| Compound | Case | Theory | Remark | Result |
|---|---|---|---|---|
| beta-Ga2O3 | F–Si defect pair (F(O)–Si(Ga)) | r2SCAN meta-GGA | - | lowest energy found relative to the nearest pair (charge +2, 3.3 Å apart) -0.47 eV; lowest energy found relative to the nearest pair (charge +2, 3.55 Å apart) -0.39 eV; lowest energy found relative to the nearest pair (charge +2, 4.29 Å apart) -0.30 eV; lowest energy found relative to the nearest pair (charge +2, 4.49 Å apart) -0.42 eV |
| anatase TiO2 | Y–vacancy defect pair (Y(Ti)–Va(O)) | r2SCAN meta-GGA | Y_Ti–v_O(+1) is lower with its parts further apart | lowest energy found relative to the nearest pair (charge +1, 3.87 Å apart) 0.27 eV; lowest energy found relative to the nearest pair (charge +1, 4.24 Å apart) 0.10 eV; lowest energy found relative to the nearest pair (charge +1, 4.27 Å apart) -0.60 eV |